Calculated properties

compound; space group; method; result
rhombohedral AgNaCl2; No. 166; PBEsol; "unit-cell volume (hexagonal axes) 252.6 Å³; number of formula units Z 3"
orthorhombic IrAlSi; No. 38; r2SCAN; "volume of the conventional unit cell 260.5 Å³; number of formula units Z 6"
monoclinic Hg2InBi5; No. 8; r²SCAN+rVV10; cell volume V (Z = 2) 481.3 Å³
RhPd3; Pmmn; MACE-MPA-0 (machine-learned potential); "unit cell volume 121.5 Å³; number of atoms in the cell 8"
trigonal Pd2WTe6; No. 162; rev-vdW-DF2; "volume of the unit cell 230.8 Å³; number of atoms in the cell 9"
orthorhombic NiPd2; No. 62; r2SCAN; "conventional cell volume 165.4 Å³; number of formula units Z 4; volume per atom 13.78 Å³"
PdAu2; R-3m; PBEsol; unit cell volume (hexagonal axes, 18 atoms) 291.0 Å³
orthorhombic CeBiO3(IO3); No. 29; r²SCAN+D4; "cell volume V 510.1 Å³; number of formula units Z 4; volume per atom 14.17 Å³"
Ga4SiC4; P63mc; SevenNet-l3i5 (machine-learned potential); "volume of the conventional unit cell 217.2 Å³; number of formula units Z 2"
cubic SrCaAuBi; No. 216; r²SCAN+rVV10; volume of the unit cell (Z = 4) 461.3 Å³
monoclinic Sc4Mo12N21; No. 8; PBEsol; "cell volume 751.1 Å³; number of atoms in the cell 74"
NiPd2Te3Se3; P31m; r²SCAN+rVV10; "cell volume V 192.2 Å³; number of formula units Z 1; volume per atom 21.35 Å³"
tetragonal Na2AgNbO4; No. 121; HSE06; "cell volume V 258.2 Å³; number of atoms in the cell 16"
triclinic Li2Mg(CO3)2; No. 2; r²SCAN+rVV10; "unit cell volume 100.9 Å³; number of formula units Z 1"
hcp lanthanum; No. 194; PET-OMat-S (machine-learned potential); "unit cell volume 75.29 Å³; number of atoms in the cell 2"
trigonal Fe10Al6B; No. 162; r2SCAN; "unit-cell volume 207.7 Å³; number of atoms in the cell 17"
LiAu3; P63/mmc; PET-MAD-S 1.6 (machine-learned potential); "unit cell volume 132.6 Å³; number of formula units Z 2"
cubic Ba3Ca; No. 225; PBEsol; "cell volume 848.4 Å³; number of atoms in the cell 16"
orthorhombic RaBe2AsP; No. 63; BEEF-vdW; "volume of the unit cell 398.8 Å³; number of formula units Z 4"
monoclinic VNbS4; No. 14; PBEsol; "volume of the unit cell 207.2 Å³; number of formula units Z 2"
tetragonal VMnC; No. 119; PBEsol; "unit cell volume 119.6 Å³; number of atoms in the cell 12"
VMoN2; R-3m; SevenNet-0 (machine-learned potential); "unit cell volume (hexagonal axes) 114.5 Å³; number of atoms in the cell 12; volume per atom 9.545 Å³"
hexagonal ZrAuAl; No. 189; r2SCAN; "volume of the conventional unit cell 167.0 Å³; number of formula units Z 3"
Co4MnW3P4; Pm; PBE; unit cell volume (Z = 1) 144.4 Å³